DFT results

MnFeNi2B4 [Imm2] | r2SCAN, harmonic | r2SCAN phonon entropy Sph(298 K) 124.8 J/(mol K) | highest q = 0 phonon frequency from the analytic part of the r2SCAN dynamical matrix 804 1/cm | frequency of the leading phonon instability in r²SCAN (negative, 0 if no mode is unstable) 0 1/cm | lowest Γ-point optical phonon frequency (r2SCAN, negative if imaginary) 174 1/cm | mean phonon wavenumber at the r²SCAN level 405 1/cm | phonon zero-point energy computed with the r2SCAN functional 75.3 meV atom⁻¹
monoclinic KNiAs [C2/m] | r2SCAN+rVV10 | energy above hull (E_hull) 26 meV atom⁻¹ | cohesive energy 3.38 eV atom⁻¹ | DOS(EF) 0.54 per eV per atom | γ_bare 3.84 mJ/(mol K²) | density 3.91 g/cm3